Computed values

| Crystal | Symmetry | Functional | Remark | Result |
|---|---|---|---|---|
| Sr3Co2O5Cl2 | Imm2 | r2SCAN+U | - | high-frequency edge of the phonon DOS 729 1/cm; highest Γ-point LO phonon wavenumber 722 1/cm; average phonon frequency ⟨ω⟩ 250 1/cm; equivalent Debye temperature for the first phonon frequency moment 479 K; widest gap in the phonon density of states 60 1/cm; ZPVE 46.4 meV/atom |
| Ge1 In2 Te4 | I-42m | r2SCAN+rVV10 | has imaginary modes; may be too low, without LO-TO splitting | high-frequency edge of the phonon DOS 186 1/cm |
| C16H24Mn2N2O10 | P-1 | r2SCAN+rVV10 | - | high-frequency edge of the phonon DOS 3169 1/cm; average phonon frequency ⟨ω⟩ 1121 1/cm; equivalent Debye temperature for the first phonon frequency moment 2151 K; widest gap in the phonon density of states 1337 1/cm; ZPVE 208.5 meV/atom; specific heat at constant volume at 298 K 1.03 J/(g K) |
| hexagonal YGaO3 | P63cm | r²SCAN | - | high-frequency edge of the phonon DOS 729 1/cm; highest Γ-point LO phonon wavenumber 729 1/cm; average phonon frequency ⟨ω⟩ 348 1/cm; equivalent Debye temperature for the first phonon frequency moment 668 K; widest gap in the phonon density of states 8 1/cm; ZPVE 64.8 meV/atom |